DFT results

TiSnS4 [P-3m1] by DFT-LDA → volume of the unit cell 117.1 Å³, number of atoms in the cell 6
Tl6Cd2BiSb [Pm] by GGA-PBEsol → volume of the unit cell (Z = 1) 275.7 Å³
Sn2Si3Ge11 [Pm] by r2SCAN+rVV10 → volume of the unit cell 377.4 Å³, number of formula units Z 1
CuMgO2 [Cmme] by r2SCAN+U → volume of the unit cell (16 atoms) 151.2 Å³
Mn5Pd6Ga [Immm] by r²SCAN → volume of the unit cell 352.8 Å³, number of formula units Z 2
TaWC [P3m1] by GGA-PBE → volume of the unit cell (Z = 1) 39.78 Å³
CuAu-ordered GaInP2 by PET-OMat-S (machine-learned potential) → volume of the unit cell 94.22 Å³, number of formula units Z 1, volume per atom 23.56 Å³
Ag2HfIrO5 [Pm] by r²SCAN → volume of the unit cell 955.4 Å³, number of atoms in the cell 72
Li2NiF6 [P42/mnm] by r2SCAN+U → volume of the unit cell 177.1 Å³, number of atoms in the cell 18
Ga2AlB2P5 [Cm] by PET-OMat-S (machine-learned potential) → volume of the unit cell (Z = 2) 335.6 Å³
orthorhombic barium hydride by GGA-PBEsol → volume of the unit cell (Z = 4) 210.0 Å³
YPt8P2 [C2/m] by r²SCAN → volume of the unit cell (Z = 2) 356.6 Å³, volume per atom 16.21 Å³
WZ aluminum arsenide by GFN1-xTB (tight binding) → volume of the unit cell (4 atoms) 86.72 Å³
Ta2Nb5C7 [C2/m] by GGA-PBEsol → volume of the unit cell (Z = 2) 307.8 Å³
CsZnCdBO3Cl2 [R3] by PET-OMat-S+D3(BJ) (machine-learned potential) → volume of the unit cell (hexagonal axes) 675.0 Å³, number of formula units Z 3, volume per atom 25.00 Å³
MgHgZn2Te4 [R3m] by r²SCAN → volume of the unit cell (hexagonal axes, 24 atoms) 757.1 Å³, volume per atom 31.55 Å³
SrMgBeN2 [I4mm] by HSE → volume of the unit cell (Z = 2) 145.2 Å³
Nb3Ag2 [I4/mmm] by r2SCAN-L → volume of the unit cell (Z = 2) 179.0 Å³
BiMoO4 [Pna21] by r²SCAN → volume of the unit cell (24 atoms) 323.5 Å³
Sc2AlInN4 [Pmm2] by GGA-PBEsol → volume of the unit cell (8 atoms) 87.33 Å³
Mo2IrCo [P4/mmm] by r²SCAN → volume of the unit cell (Z = 1) 55.02 Å³
wurtzite MgSe [P63mc] by r²SCAN → volume of the unit cell (Z = 2) 105.2 Å³
CaZn2GaSi [I-4m2] by r²SCAN → volume of the unit cell 182.3 Å³, number of formula units Z 2
Bi2MoO6 [P21/c] by r2SCAN+rVV10 → volume of the unit cell (Z = 16) 2136 Å³, volume per atom 14.83 Å³
CoNi4Si10 [I4/m] by r²SCAN → volume of the unit cell 382.9 Å³, number of formula units Z 2
TlHF2 [I4/mcm] by r²SCAN → volume of the unit cell 244.5 Å³, number of atoms in the cell 16
CdHgSe2 [Cm] by optB86b-vdW → volume of the unit cell 471.7 Å³, number of atoms in the cell 16, volume per atom 29.48 Å³
Zr2Mn3 [Fdd2] by r²SCAN → volume of the unit cell (40 atoms) 720.4 Å³
antifluorite magnesium stannide by r2SCAN+D4 → volume of the unit cell 305.8 Å³, number of formula units Z 4
Cd2TiGeO6 [R3] by GGA-PBE → volume of the unit cell (hexagonal axes, Z = 3) 362.4 Å³
NaPb4Ta3O12 [Im-3m] by MACE-MPA-0 (machine-learned potential) → volume of the unit cell (40 atoms) 564.6 Å³
HfNiAl [P-62m] by GGA-PBEsol → volume of the unit cell 136.8 Å³, number of formula units Z 3